Calculated properties

GaN–AlₓGa₁₋ₓN (x = 0.375) heterointerface on GaN(0001)
functional: HSE06 + SOC
remark: this method failed a lab check: barrier for holes
hole barrier from the first layer into the second: 0.242 eV

β-Al0.5Ga1.5O3/β-AlGaO3 on β-Al0.5Ga1.5O3(001)
functional: a dielectric-dependent hybrid + SOC
remark: this method failed a lab check: barrier for holes
hole barrier from the first layer into the second: 0.131 eV